r2SCAN meta-GGA predicts that TiIrGa in P-62m has an unsigned quadrupole coupling constant (QCC) of Ga of 33.1 MHz and a highest zero-field quadrupole resonance frequency of the Ga nuclei of 16.6 MHz.

r2SCAN meta-GGA gives LiGdP2S6 in P-1 an unsigned quadrupole coupling constant (QCC) of Gd of 252 MHz and a highest zero-field quadrupole resonance frequency of the Gd nuclei of 134 MHz.

r²SCAN+rVV10 gives K2Mn2C12O12·2H2O in P21/c an unsigned quadrupole coupling constant (QCC) of Mn of 32.3 MHz and a highest zero-field quadrupole resonance frequency of the Mn nuclei of 9.30 MHz.

r2SCAN meta-GGA predicts that Zn4Co2Sc in I4/mmm has an unsigned quadrupole coupling constant (QCC) of Zn of 13.5 MHz and a highest zero-field quadrupole resonance frequency of the Zn nuclei of 4.02 MHz.

r2SCAN meta-GGA gives Cu2Pd2Ta in C2/m an unsigned quadrupole coupling constant (QCC) of Pd of 92.5 MHz, a highest zero-field quadrupole resonance frequency of the Pd nuclei of 27.6 MHz, an EFG tensor eigenvalue Vzz for Cu of -2.35 ×10²¹ V/m², an EFG asymmetry (Cu) of 0.77, an unsigned quadrupole coupling constant (QCC) of Cu of 12.5 MHz and a highest zero-field quadrupole resonance frequency of the Cu nuclei of 6.85 MHz.

r2SCAN meta-GGA gives RhCa2SrO6 in P2_1/c an unsigned quadrupole coupling constant (QCC) of Ca of 3.23 MHz, a highest zero-field quadrupole resonance frequency of the Ca nuclei of 0.630 MHz, an EFG tensor eigenvalue Vzz for Rh of -3.11 ×10²¹ V/m² and an EFG asymmetry (Rh) of 0.64.

r2SCAN meta-GGA predicts that RhNiLa in P-6m2 has an unsigned quadrupole coupling constant (QCC) of Ni of 16.8 MHz, a highest zero-field quadrupole resonance frequency of the Ni nuclei of 8.39 MHz, an EFG tensor eigenvalue Vzz for Rh of 0.56 ×10²¹ V/m² and an EFG asymmetry (Rh) of 0.00.

r²SCAN+U gives VTaTiO6 in P4_2nm an unsigned quadrupole coupling constant (QCC) of Ta of 860 MHz, a highest zero-field quadrupole resonance frequency of the Ta nuclei of 167 MHz, an EFG tensor eigenvalue Vzz for V of -7.82 ×10²¹ V/m², an EFG asymmetry (V) of 0.08, an unsigned quadrupole coupling constant (QCC) of V of 9.83 MHz and a highest zero-field quadrupole resonance frequency of the V nuclei of 2.11 MHz.

r2SCAN meta-GGA gives CoZrGe in Pnma an unsigned quadrupole coupling constant (QCC) of Co of 41.9 MHz, a highest zero-field quadrupole resonance frequency of the Co nuclei of 8.14 MHz, an EFG tensor eigenvalue Vzz for Ge of 2.98 ×10²¹ V/m², an EFG asymmetry (Ge) of 0.90, an unsigned quadrupole coupling constant (QCC) of Ge of 14.1 MHz and a highest zero-field quadrupole resonance frequency of the Ge nuclei of 2.19 MHz.

r²SCAN+rVV10 predicts that BiAuCu in P-3m1 has an unsigned quadrupole coupling constant (QCC) of Bi of 102 MHz and a highest zero-field quadrupole resonance frequency of the Bi nuclei of 17.0 MHz.

r2SCAN meta-GGA predicts that Al4Ga4Zn in I4/mmm has an unsigned quadrupole coupling constant (QCC) of Ga of 7.56 MHz, a highest zero-field quadrupole resonance frequency of the Ga nuclei of 3.85 MHz, an EFG tensor eigenvalue Vzz for Al of 0.34 ×10²¹ V/m², an EFG asymmetry (Al) of 0.83, an unsigned quadrupole coupling constant (QCC) of Al of 1.20 MHz and a highest zero-field quadrupole resonance frequency of the Al nuclei of 0.326 MHz.

r²SCAN+rVV10 predicts that NaKFrSb in P-3m1 has an unsigned quadrupole coupling constant (QCC) of Sb of 8.34 MHz and a highest zero-field quadrupole resonance frequency of the Sb nuclei of 2.50 MHz.